- ordered Nb3Sn0.75Ge0.25 (space group Pmmm): r2SCAN meta-GGA volume-specific absorption cross-section σ_abs/V of a small sphere in H₂O (400–700 nm) 11 μm²/μm³, volume-specific absorption cross-section σ_abs/V of a small sphere in H₂O (700–1350 nm) 4.2 μm²/μm³
- BaPtBi2 (space group Cmcm): r2SCAN+rVV10 volume-specific absorption cross-section σ_abs/V of a small sphere in H₂O (400–700 nm) 20 μm²/μm³, volume-specific absorption cross-section σ_abs/V of a small sphere in H₂O (700–1350 nm) 7.3 μm²/μm³
- TaMo3 (space group P4/nmm): r2SCAN meta-GGA volume-specific absorption cross-section σ_abs/V of a small sphere in H₂O (400–700 nm) 9.9 μm²/μm³, volume-specific absorption cross-section σ_abs/V of a small sphere in H₂O (700–1350 nm) 3.8 μm²/μm³
- Ca2Pt4Ga3Bi (space group P-4m2): r2SCAN meta-GGA volume-specific absorption cross-section σ_abs/V of a small sphere in H₂O (400–700 nm) 24 μm²/μm³, volume-specific absorption cross-section σ_abs/V of a small sphere in H₂O (700–1350 nm) 4.3 μm²/μm³
- CaAg2Zn4 (space group I4/mmm): r2SCAN meta-GGA volume-specific absorption cross-section σ_abs/V of a small sphere in H₂O (400–700 nm) 16 μm²/μm³, volume-specific absorption cross-section σ_abs/V of a small sphere in H₂O (700–1350 nm) 4.3 μm²/μm³
- Y2TaPt4Si3 (space group P-4m2): r2SCAN meta-GGA volume-specific absorption cross-section σ_abs/V of a small sphere in H₂O (400–700 nm) 12 μm²/μm³, volume-specific absorption cross-section σ_abs/V of a small sphere in H₂O (700–1350 nm) 7.8 μm²/μm³
- Mg2NbIr3 (space group Cmmm): r2SCAN meta-GGA volume-specific absorption cross-section σ_abs/V of a small sphere in H₂O (400–700 nm) 10 μm²/μm³, volume-specific absorption cross-section σ_abs/V of a small sphere in H₂O (700–1350 nm) 4.5 μm²/μm³
- MnPt5Sn (space group P4/mmm): r2SCAN meta-GGA volume-specific absorption cross-section σ_abs/V of a small sphere in H₂O (400–700 nm) 12 μm²/μm³, volume-specific absorption cross-section σ_abs/V of a small sphere in H₂O (700–1350 nm) 4.0 μm²/μm³
- Ca2Pd4Sn3As (space group P-4m2): r2SCAN meta-GGA volume-specific absorption cross-section σ_abs/V of a small sphere in H₂O (400–700 nm) 35 μm²/μm³, volume-specific absorption cross-section σ_abs/V of a small sphere in H₂O (700–1350 nm) 3.8 μm²/μm³
- Zr8Co2Rh (space group C2/m): r2SCAN meta-GGA volume-specific absorption cross-section σ_abs/V of a small sphere in H₂O (400–700 nm) 12 μm²/μm³, volume-specific absorption cross-section σ_abs/V of a small sphere in H₂O (700–1350 nm) 3.9 μm²/μm³
- TiTaNi4 (space group P4/mmm): r2SCAN meta-GGA volume-specific absorption cross-section σ_abs/V of a small sphere in H₂O (400–700 nm) 6.0 μm²/μm³, volume-specific absorption cross-section σ_abs/V of a small sphere in H₂O (700–1350 nm) 5.1 μm²/μm³
- Sn3Se4 (space group C2/m): r2SCAN+rVV10 volume-specific absorption cross-section σ_abs/V of a small sphere in H₂O (400–700 nm) 9.0 μm²/μm³, volume-specific absorption cross-section σ_abs/V of a small sphere in H₂O (700–1350 nm) 8.2 μm²/μm³
- Sc4InGeN2 (space group P-6m2): r2SCAN meta-GGA volume-specific absorption cross-section σ_abs/V of a small sphere in H₂O (400–700 nm) 21 μm²/μm³, volume-specific absorption cross-section σ_abs/V of a small sphere in H₂O (700–1350 nm) 4.8 μm²/μm³
- Ti3Rh5 (space group Cmmm): r2SCAN meta-GGA volume-specific absorption cross-section σ_abs/V of a small sphere in H₂O (400–700 nm) 7.4 μm²/μm³, volume-specific absorption cross-section σ_abs/V of a small sphere in H₂O (700–1350 nm) 3.5 μm²/μm³
- Y3Ag2Ga3 (space group Cmcm): r2SCAN meta-GGA volume-specific absorption cross-section σ_abs/V of a small sphere in H₂O (400–700 nm) 22 μm²/μm³, volume-specific absorption cross-section σ_abs/V of a small sphere in H₂O (700–1350 nm) 6.3 μm²/μm³
- MgTa4Se8 (space group P63/mmc): r2SCAN meta-GGA volume-specific absorption cross-section σ_abs/V of a small sphere in H₂O (400–700 nm) 5.5 μm²/μm³, volume-specific absorption cross-section σ_abs/V of a small sphere in H₂O (700–1350 nm) 4.3 μm²/μm³
- In2RhS4 (space group Imma): r2SCAN meta-GGA volume-specific absorption cross-section σ_abs/V of a small sphere in H₂O (400–700 nm) 8.3 μm²/μm³, volume-specific absorption cross-section σ_abs/V of a small sphere in H₂O (700–1350 nm) 9.6 μm²/μm³
- Ag5Au (space group P4/mmm): r2SCAN meta-GGA volume-specific absorption cross-section σ_abs/V of a small sphere in H₂O (400–700 nm) 52 μm²/μm³, volume-specific absorption cross-section σ_abs/V of a small sphere in H₂O (700–1350 nm) 0.48 μm²/μm³
- LaYPt2Si2 (space group P-3m1): r2SCAN meta-GGA volume-specific absorption cross-section σ_abs/V of a small sphere in H₂O (400–700 nm) 28 μm²/μm³, volume-specific absorption cross-section σ_abs/V of a small sphere in H₂O (700–1350 nm) 5.8 μm²/μm³
- CuFeO (space group P4/nmm): r2SCAN meta-GGA volume-specific absorption cross-section σ_abs/V of a small sphere in H₂O (400–700 nm) 20 μm²/μm³, volume-specific absorption cross-section σ_abs/V of a small sphere in H₂O (700–1350 nm) 5.4 μm²/μm³
- LaNiAl4 (space group Pmma): r2SCAN meta-GGA volume-specific absorption cross-section σ_abs/V of a small sphere in H₂O (400–700 nm) 12 μm²/μm³, volume-specific absorption cross-section σ_abs/V of a small sphere in H₂O (700–1350 nm) 3.9 μm²/μm³
- La2Rh5InSi2 (space group P4/mbm): r2SCAN meta-GGA volume-specific absorption cross-section σ_abs/V of a small sphere in H₂O (400–700 nm) 15 μm²/μm³, volume-specific absorption cross-section σ_abs/V of a small sphere in H₂O (700–1350 nm) 6.0 μm²/μm³
- YAg6Al4 (space group P-6m2): r2SCAN meta-GGA volume-specific absorption cross-section σ_abs/V of a small sphere in H₂O (400–700 nm) 18 μm²/μm³, volume-specific absorption cross-section σ_abs/V of a small sphere in H₂O (700–1350 nm) 4.7 μm²/μm³
- Ir2VSi (space group P4/mmm): r2SCAN meta-GGA volume-specific absorption cross-section σ_abs/V of a small sphere in H₂O (400–700 nm) 8.5 μm²/μm³, volume-specific absorption cross-section σ_abs/V of a small sphere in H₂O (700–1350 nm) 5.9 μm²/μm³